DFT results

compound  space group  theory  K$_{0}$ [GPa]
TlCu4Se3  P4/mmm  DFT-PBEsol  56
Ga$_{4}$In$_{3}$Zn$_{2}$  C2/m, no. 12  DFT-r2SCAN  51
C$_{10}$H$_{24}$Cl$_{4}$CuN$_{4}$S$_{2}$  P$\bar{1}$, no. 2  r2SCAN+rVV10  17
Zn$_{5}$Ag$_{2}$Ir  I4/mmm, no. 139  DFT-r2SCAN  130